Calculated properties

When NaLaRuH6 [F-43m, No. 216] is calculated with SCAN+rVV10, the cell volume (Z = 4) is 380.3 Å³. When Te [Pm-3m, No. 221] is calculated with MACE-MPA-0 (machine-learned potential), the unit-cell volume (1 atom) is 32.62 Å³. We ran AM05 on Mg4HgO5 [I4/m] and found that its unit cell volume (20 atoms) is 211.0 Å³. When ordered Zr0.5Ti1.5PbO2 [Amm2, No. 38] is calculated with MACE-MPA-0 (machine-learned potential), the unit cell volume (20 atoms) is 300.4 Å³. When SrZnS2O8 [P-3] is calculated with MACE-MPA-0 (machine-learned potential), the cell volume V (12 atoms) is 158.8 Å³. When MnSi [Pm-3m, No. 221] is calculated with OFR2, the volume of the unit cell (2 atoms) is 21.14 Å³. We ran r²SCAN+D3 on MnP-type PdGe [Pnma, No. 62] and found that its volume of the unit cell (8 atoms) is 126.9 Å³ and its volume per atom is 15.86 Å³. We ran hybrid DFT (HSE06) on Rb2CuAuI4Br2 [Fmmm, No. 69] and found that its unit-cell volume is 1569 Å³ and its number of atoms in the cell is 40.